Pb4MnSb6S14 (space group P21/c) was studied in r2SCAN, where its Mn–S nearest-neighbor distance equals 2.44 Å, its Sb–S nearest-neighbor distance equals 2.45 Å and its Pb–S nearest-neighbor distance equals 2.88 Å.
orthorhombic NiMoO₄(010) (space group Cmcm, #63) (terminated by 2 O over Mo, from the bulk band edges) was studied in r2SCAN+U, where its surface electron affinity equals 5.55 eV.
Within r2SCAN+rVV10, rhombohedral Y₈SiP₃Te₄ (space group R3̄m, #166) is found to have an ε″ (interband, 3 eV) of 8.4 and an ε″ (interband, 5 eV) of 9.9.
rhombohedral Al₅N₂P₂As (space group R3m, #160) (-2% uniaxial strain along [1-100]) was studied in r2SCAN, where its electronic density of states near the Fermi level (within about 0.2 eV) equals 0.031 states/eV per atom, its strain energy equals 2.747 meV per atom and its longitudinal stress in uniaxial tension (+) or compression (−) equals -2.742 GPa.
The (010) surface of Ag2SnSSe2 (space group Cmc21) (3.6 Å film) was studied in HSE06, where its surface electron affinity equals 3.87 eV.
Within r2SCAN, a chemically disordered alloy of Ir₀.₂₆₇Ga₀.₇₃₃As (space group F4̄3m, #216) is found to have an enthalpy of mixing of 98.6 meV per atom, an enthalpic interaction parameter of 1.008 eV per shared site, a net spin moment m_s of 0.00 μB/atom, a ρ of 6.64 g/cm3 and a relative volume deviation from Vegard's law of 0.4 %.
Within r2SCAN, tetragonal Pd₅Ag₄Au (space group P4/mmm, #123) is found to have a calculated band gap including spin-orbit coupling of 0.00 eV.
Within r2SCAN+SOC, electrons as charge carriers in hexagonal ScGaO₃ (space group P6₃/mmc, #194) is found to have a thermopower S with 1e+18 carriers/cm³ at 600 K of -464 uV/K, a thermopower S with 1e+19 carriers/cm³ at 600 K of -270 uV/K and a thermopower S with 1e+20 carriers/cm³ at 600 K of -111 uV/K.
Within r2SCAN+rVV10, trigonal K₂(O₂)Cl₂ (space group P3̄m1, #164) is found to have a calculated energy band gap of 2.36 eV.
Within PBEsol, tetragonal CaRu₂BPb₂ (space group P4/mmm, #123) (on the lattice of CaRu2BGe2) is found to have an electronic density of states near the Fermi level (within about 0.2 eV) of 0.394 states/eV per atom.
Within PBEsol, tetragonal HfTiGe₂O₈ (space group I4̄, #82) (remark: without LO-TO splitting) is found to have an ω_max(Γ) of 778 cm-1.
monoclinic TlMnTc₂O₈ (space group C2/m, #12) was studied in r2SCAN, where its calculated band gap including spin-orbit coupling equals 0.00 eV.
Within MACE-MPA-0 (machine-learned potential), monoclinic BaZrSnO₅ (space group C2/c, #15) is found to have a bulk modulus B of 85 GPa.
Within HSE06, orthorhombic Bi₂SeS₂ (space group Pnma, #62) is found to have a calculated energy band gap of 1.63 eV.
Within r2SCAN+rVV10, monoclinic Tl₂PuSe₃ (space group P2₁/m, #11) is found to have a ΔE_hull of 23 meV per atom, a cohesive energy per atom of 3.79 eV/atom, a ρ of 8.19 g/cm3 and an energy of formation including the spin-orbit interaction of -1.004 eV/atom.
orthorhombic ZnInNO (space group Pmc2₁, #26) was studied in r2SCAN, where its wavenumber of the lowest-lying optical phonon at the Brillouin zone centre (negative if imaginary) equals 78.54 cm-1.
Within r2SCAN, monoclinic Sr₃AlN₃ (space group P2₁/c, #14) is found to have a formation energy of -1.01 eV/atom.
Within r2SCAN, hexagonal Zr₃PtAu₂Al₃ (space group P6̄2m, #189) is found to have a bulk modulus B of 152 GPa.
monoclinic K₂CrO₃(SO₄) (space group P2₁/c, #14) was studied in r2SCAN, where its ΔE_hull equals 0.0 meV per atom, its cohesive energy per atom equals 4.48 eV/atom and its ρ equals 2.61 g/cm3.
Interstitial Si (Siᵢ) diffusion in orthorhombic Ti₂GeSi₃ (space group C222₁, #20) (path: the easiest that leads in all three directions) was studied in r2SCAN on a learned potential's paths, where its E_m (3D) equals 0.37 eV.
tetragonal Pt₂AgB₂ (space group I4/mmm, #139) was studied in r2SCAN, where its ε″ (interband, 3 eV) equals 17 and its ε″ (interband, 5 eV) equals 7.5.
A Ta dopant on a Ti site (Ta_Ti) in tetragonal Ti₂Si₃C₅ (space group I4̄m2, #119) (1 in 10) was studied in PBEsol (remark: doubtful), where its total magnetization of the cell equals 0.105 Bohr magnetons and its maximum spin magnetic moment on a single atom equals 0.005 Bohr magnetons.
monoclinic Cs₂Li₂GeCl₆ (space group C2/m, #12) was studied in HSE06, where its calculated energy band gap equals 4.38 eV.
Electrons as charge carriers in monoclinic Ba₆PtS₅ (space group C2/m, #12) was studied in HSE06+SOC, where its max. power factor/τ (T = 300 K) equals 14 ×10¹⁰ W/(m K² s), its max. power factor/τ (T = 600 K) equals 14 ×10¹⁰ W/(m K² s) and its max. power factor/τ (T = 900 K) equals 14 ×10¹⁰ W/(m K² s).
orthorhombic YPd₂Au₃ (space group Imm2, #44) was studied in r2SCAN, where its plasma energy equals 3.60 eV, its rms band velocity at the Fermi level equals 6.62 ×10⁵ m/s, its λ × ρ_0 equals 25.7 ×10⁻¹⁶ Ω m², its smallest intraband plasma frequency equals 3.17 eV, its maximum plasma frequency equals 3.98 eV and its ρλ product along the best axis equals 21.6 ×10⁻¹⁶ Ω m².
Within r2SCAN+U, tetragonal KPbPuCl₆ (space group P4₂nm, #102) is found to have an occupation n_5f per Pu atom of 5.2, a mean energy of the filled plutonium 5f states measured from the valence band edge of -0.50 eV, an occupation n_3p per Cl atom of 5.5 and a mean energy of the filled chlorine 3p states measured from the valence band edge of -2.52 eV.
Within HSE06+D3, monoclinic Sc₂Br₄ICl (space group Cm, #8) is found to have a mean atomic volume of 32.7 Å^3/atom.
GeSbTe3 (space group R-3) was studied in r2SCAN+rVV10 shifted to the HSE06 gap, where its RI at 589 nm (polarization ⊥ c) equals 4.78 and its refractive index along the c axis at 589 nm equals 4.68.
Within r2SCAN, Na3B20 (space group Cmmm) is found to have a one-dimensional rms displacement of Na atoms at 0 K of 0.070 Å and a one-dimensional rms displacement of B atoms at 0 K of 0.054 Å.
tetragonal Zr₂VAg (space group P4/mmm, #123) was studied in r2SCAN, where its Néel temperature equals 184 K, its magnetic transition temperature (MFA) equals 259 K, its energy span of the magnon dispersion equals 165 meV and its maximum spin-wave velocity equals 21 km s⁻¹.
Within r2SCAN, tetragonal Ba₂Au₄Ga₃Al (space group P4̄m2, #115) is found to have a resistivity–mean free path product along the worst axis of 32.5 ×10⁻¹⁶ Ω m².
triclinic CuPt₂TiO₇ (space group P1̄, #2) was studied in Slack's formula on r2SCAN+U's elastic constants, where its lattice thermal conductivity at 300 K from the Slack model equals 3.1 W/(m·K).